DFT results

ZnTa2N4 (Fd-3m), (111) surface, ending in half a plane of Ta over Zn, from the bulk band edges by DFT-r2SCAN -> surface ionization energy 3.45 eV
NaYO2 (C2/c), (001) surface, ending in O over NaY, from the bulk band edges by DFT-HSE06 -> surface ionization energy 5.55 eV
Rb3Sc2Cl9 (R-3c, No. 167), (01-12) face, outermost layer a half layer of Cl, subsurface Rb, from the bulk band edges by DFT-HSE06 -> surface ionization energy 8.22 eV
ordered Ge0.3125Si0.6875 (P1, No. 1), (0 0 1) face, outermost layer a half layer of Ge, subsurface Si, Ge and Ge, from the bulk band edges by DFT-r2SCAN -> surface ionization energy 4.93 eV